- Sr15SnW8O40 (P1): r2SCANh cell volume 888.3 Å³, number of formula units Z 1, volume per atom 13.88 Å³
- cubic AlSc₂O₄ (Fd-3m, #227): r²SCAN volume of the conventional unit cell (Z = 8) 623.8 Å³
- monoclinic Al₄HgSb₄Te (Cm, #8): r²SCAN conventional cell volume 611.2 Å³, number of formula units Z 2, volume per atom 30.56 Å³
- MgGa2GeN4 (I-42m): r²SCAN conventional cell volume 184.4 Å³, number of atoms in the cell 16, volume per atom 11.53 Å³
- monoclinic Tl₄SeClF (P2₁/m, #11): r2SCAN+rVV10 volume of the unit cell (14 atoms) 396.3 Å³
- monoclinic HfZr₃Si₄ (Pm, #6): r²SCAN unit cell volume 139.8 Å³, number of formula units Z 1
- monoclinic Ti₃Ba₄O₁₀ (C2/c, #15): r²SCAN unit cell volume (68 atoms) 1187 Å³
- orthorhombic Ni₃Sb₂ (Ibam, #72): r²SCAN conventional cell volume 314.6 Å³, number of formula units Z 4
- monoclinic ordered In₀.₇₅Al₀.₂₅P (Cm, #8): CHGNet 0.3.0 (machine-learned potential) cell volume 392.3 Å³, number of atoms in the cell 16, volume per atom 24.52 Å³
- tetragonal GaAu₂CaGe (I4mm, #107): PET-OMat-S (machine-learned potential) cell volume V (Z = 2) 211.6 Å³
- tetragonal ZrSiSe (P4/nmm, #129): PET-OMAD-S (machine-learned potential) conventional cell volume 107.7 Å³, number of atoms in the cell 6
- MgTe2 (Pnnm): PET-OMAD-S (machine-learned potential) conventional cell volume (6 atoms) 177.1 Å³
- tetragonal Nb₂PbLi₂O₇ (I4/mmm, #139): GGA-PBE unit cell volume (24 atoms) 296.5 Å³
- orthorhombic WIn₂O₃ (Cmcm, #63): r²SCAN cell volume V 2588 Å³, number of atoms in the cell 144
- tetragonal Cd₂AuRh₃Y₂ (P-4m2, #115): r2SCAN+rVV10 unit cell volume (8 atoms) 146.5 Å³, volume per atom 18.31 Å³
- fcc Rn: r2SCAN+D4 unit-cell volume (4 atoms) 269.4 Å³, volume per atom 67.36 Å³